Calculated properties

r²SCAN+SOC run on AgC₃N₂H₆S [P1̄, triclinic], mobile holes (h⁺) finished: Seebeck coefficient at room temperature and a carrier concentration of 1e+18 cm⁻³ = 701 uV/K, Seebeck coefficient at room temperature and a carrier concentration of 1e+19 cm⁻³ = 503 uV/K, Seebeck coefficient at room temperature and a carrier concentration of 1e+20 cm⁻³ = 307 uV/K, Seebeck coefficient at room temperature and a carrier concentration of 1e+21 cm⁻³ = 124 uV/K
HSE06 run on lithium chromium selenide (LiCrSe₂) [R3m, rhombohedral] finished: bulk elastic modulus = 53 GPa